Sr4Hf3RuO12 (space group P4/mmm) by PBEsol (remark: another spin order may be lower) => net magnetic moment per f.u. 1.42 Bohr magnetons
BaMg2RhGa (space group P4/mmm) by r2SCAN => net magnetic moment per f.u. 0.37 Bohr magnetons
Ta2WFe (space group P4/mmm) by r2SCAN => net magnetic moment per f.u. 0.98 Bohr magnetons
Y3RuO7 (space group C2221) by r2SCAN => net magnetic moment per f.u. 0.00 Bohr magnetons